DFT results

disilicon dinitride oxide (Cmc2₁), La_Si defect | hybrid DFT (HSE06) | zero-phonon transition energy for electron capture by the q = 0 defect 4.64 eV | mean energy of the phonons coupled to electron capture by a center of charge 0 84 meV | PL FWHM (300 K, electron capture, initial charge 0) 0.83 eV
Pt₂ScSi₂ (C2/m) | DFT (r2SCAN) | modulus of rigidity (G) 65.6 GPa | E 174 GPa | Poisson's ratio ν 0.33 | density ρ 9.89 g/cm^3 | hydrostatic bulk modulus 168 GPa | A_U 0.55
Sc₅MgS₆ (C2/m) | DFT (r2SCAN) | ΔH_f -2.0 eV atom⁻¹
Mo₂WSe₂S₄ (P3m1) | HSE06 + SOC | undoped thermopower at 600 K with ∇T along a -295 uV/K | undoped thermopower at 900 K with ∇T along a -207 uV/K
Au₆AgMg₅ (Immm) | DFT (r2SCAN) (remark: metallic, and in good metals electrons carry most of the heat) | ratio of bulk to shear moduli (K/G) 3.88 | P-wave velocity V_P 3.40 km/s | shear wave velocity 1.49 km/s | average sound velocity 1.68 km/s | Debye characteristic temperature 193 K | minimum lattice contribution to the thermal conductivity 0.53 W/(m K)
In₃Ca (P6₃/mmc) | DFT (r2SCAN) | density of electronic states at ε_F 0.38 per eV per atom
P63/mmc AgCoO2(10-10) on Pnnm RuAs2(001) | r2SCAN+rVV10 | work of separation 1.26 J m⁻² | minimum atom–atom distance between film and substrate 1.98 Å | interface dipole potential step ΔV 0.0313 eV
3C-carborundum, antimony interstitial migration, q = +3 | DFT (r2SCAN) (remark: r2SCAN's barrier changed by -0.59 eV from the smaller supercell to the larger, so it may not be converged in the cell's size; In r2SCAN a form with the displaced host atom further from the guest, or the host further rearranged, lies up to 0.5 eV below the lowest compact form; this method missed its lab check) | three-dimensional diffusion barrier 3.45 eV
Be₂CaP₂ (P-3m1), p-type carriers | r2SCAN + SOC (remark: The undoped crystal's own electrons and holes change the coefficient by 10 μV/K or more up to 10¹⁸ per cm³ at 900 K, and the second set's often at heavier doping and lower temperature too. Those values hang on the gap, and on giving electrons and holes the same relaxation time. r2SCAN usually makes a gap too narrow. HSE06 gives these bands a gap of 1.36 eV) | absolute Seebeck coefficient S(T = 900 K) at doping level N = 1e+18 cm⁻³ 480 uV/K | absolute Seebeck coefficient S(T = 900 K) at doping level N = 1e+19 cm⁻³ 395 uV/K | absolute Seebeck coefficient S(T = 900 K) at doping level N = 1e+20 cm⁻³ 209 uV/K | absolute Seebeck coefficient S(T = 900 K) at doping level N = 1e+21 cm⁻³ 79 uV/K
SnLaO (P4/nmm) | DFT (r2SCAN) | Drude plasma frequency 4.44 eV | √⟨v_F²⟩ 9.23 ×10⁵ m/s | ρ_0λ product 25.4 ×10⁻¹⁶ Ω m² | minimum plasma frequency 1.23 eV | maximum plasma frequency 5.37 eV | resistivity–mean free path product along the best axis 18.1 ×10⁻¹⁶ Ω m²
YGd₃O (Pm-3m), at 0.5 GPa | DFT (PBEsol) | lowest optical phonon frequency at Γ (imaginary shown as negative) 99.43 1/cm
OsLi₅O₅ (C2/m) | DFT (r2SCAN) | largest sphere-integrated spin magnetic moment 1.22 μB